1. SnVO4 in Cmmm, element: V: harmonic phonons (r2SCAN, with PBEsol+U's Born charges) ω_upper/ω_lower of the lowest phonon gap (r2SCAN, 1 if none) 1, zero-point energy (ZPE) calculated with r2SCAN 72.6 meV per atom, vib. entropy (298 K, r2SCAN) 99.6 J/(mol K), harmonic phonon specific heat Cph at 298 K using the r2SCAN functional 109.8 J/(mol K), V phonon band center from r2SCAN 291 cm-1, mean force constant of V (r2SCAN) 309 N/m
2. Ca3ZnO in Imma: r2SCAN, harmonic ω_upper/ω_lower of the lowest phonon gap (r2SCAN, 1 if none) 1, zero-point energy (ZPE) calculated with r2SCAN 32.8 meV per atom, vib. entropy (298 K, r2SCAN) 167.0 J/(mol K), harmonic ρc_v(298 K) from r2SCAN 1.742 MJ/(m³·K)
3. ULu2O6 in P4_2/mnm: r2SCAN, harmonic ω_upper/ω_lower of the lowest phonon gap (r2SCAN, 1 if none) 1.06, zero-point energy (ZPE) calculated with r2SCAN 57.8 meV per atom, vib. entropy (298 K, r2SCAN) 207.0 J/(mol K)
4. ZrAg2TeO6 in R-3, element: Zr: r2SCAN, harmonic ω_upper/ω_lower of the lowest phonon gap (r2SCAN, 1 if none) 1.05, zero-point energy (ZPE) calculated with r2SCAN 58.2 meV per atom, vib. entropy (298 K, r2SCAN) 240 J/(mol K), Zr phonon band center from r2SCAN 209 cm-1, mean force constant of Zr (r2SCAN) 283 N/m, one-dimensional root-mean-square displacement of zirconium at 0 K from r2SCAN 0.0326 angstrom
5. ThLaH4 in I4_1/amd: r2SCAN, harmonic ω_upper/ω_lower of the lowest phonon gap (r2SCAN, 1 if none) 5.69, zero-point energy (ZPE) calculated with r2SCAN 123.1 meV per atom, vib. entropy (298 K, r2SCAN) 95.4 J/(mol K)
6. In2CuPd3Mn2 in R3m: r2SCAN, harmonic ω_upper/ω_lower of the lowest phonon gap (r2SCAN, 1 if none) 1, zero-point energy (ZPE) calculated with r2SCAN 24.3 meV per atom, vib. entropy (298 K, r2SCAN) 312.8 J/(mol K)
7. Hf2RbN3 in I4/mmm: r2SCAN, harmonic ω_upper/ω_lower of the lowest phonon gap (r2SCAN, 1 if none) 1.04, zero-point energy (ZPE) calculated with r2SCAN 59.3 meV per atom, vib. entropy (298 K, r2SCAN) 140.4 J/(mol K)
8. MgSrLiNaF6 in P2_1: r2SCAN, harmonic ω_upper/ω_lower of the lowest phonon gap (r2SCAN, 1 if none) 1, zero-point energy (ZPE) calculated with r2SCAN 49.2 meV per atom, vib. entropy (298 K, r2SCAN) 243 J/(mol K), harmonic ρc_v(298 K) from r2SCAN 3.01 MJ/(m³·K)
9. SrGeTeO6 in P312: r2SCAN, harmonic ω_upper/ω_lower of the lowest phonon gap (r2SCAN, 1 if none) 1.12, zero-point energy (ZPE) calculated with r2SCAN 73.6 meV per atom, vib. entropy (298 K, r2SCAN) 162.0 J/(mol K)
10. NiGeB2O6 in R-3: harmonic phonons (r2SCAN, with PBEsol+U's Born charges) ω_upper/ω_lower of the lowest phonon gap (r2SCAN, 1 if none) 1.27, zero-point energy (ZPE) calculated with r2SCAN 105.9 meV per atom, vib. entropy (298 K, r2SCAN) 118 J/(mol K), harmonic phonon specific heat Cph at 298 K using the r2SCAN functional 148 J/(mol K)
11. wurtz-stannite CdAg2GeS4: r2SCAN+rVV10, harmonic ω_upper/ω_lower of the lowest phonon gap (r2SCAN, 1 if none) 1.19, zero-point energy (ZPE) calculated with r2SCAN 34.1 meV per atom, vib. entropy (298 K, r2SCAN) 294.4 J/(mol K)
12. La2CaGeO6 in R-3: r2SCAN+rVV10, harmonic ω_upper/ω_lower of the lowest phonon gap (r2SCAN, 1 if none) 1.13, zero-point energy (ZPE) calculated with r2SCAN 60.2 meV per atom, vib. entropy (298 K, r2SCAN) 219 J/(mol K)
13. Ag3Sb in P6_3/mmc: r2SCAN, harmonic ω_upper/ω_lower of the lowest phonon gap (r2SCAN, 1 if none) 1, zero-point energy (ZPE) calculated with r2SCAN 15.4 meV per atom, vib. entropy (298 K, r2SCAN) 199.6 J/(mol K); vs measured: Ag3Sb (phase not stated): standard entropy = 171.5 J/(mol K) (298 K)
14. InBaAs in Pnma: r2SCAN+rVV10, harmonic ω_upper/ω_lower of the lowest phonon gap (r2SCAN, 1 if none) 1.14, zero-point energy (ZPE) calculated with r2SCAN 19.7 meV per atom, vib. entropy (298 K, r2SCAN) 132.9 J/(mol K)
15. Ba3SiO5 (tribarium silicate) in I4/mcm: r2SCAN, harmonic ω_upper/ω_lower of the lowest phonon gap (r2SCAN, 1 if none) 1.17, zero-point energy (ZPE) calculated with r2SCAN 57.1 meV per atom, vib. entropy (298 K, r2SCAN) 248.4 J/(mol K)
16. BiAgF4 in P4/mmm: r2SCAN, harmonic ω_upper/ω_lower of the lowest phonon gap (r2SCAN, 1 if none) 1, zero-point energy (ZPE) calculated with r2SCAN 33.7 meV per atom, vib. entropy (298 K, r2SCAN) 201.6 J/(mol K)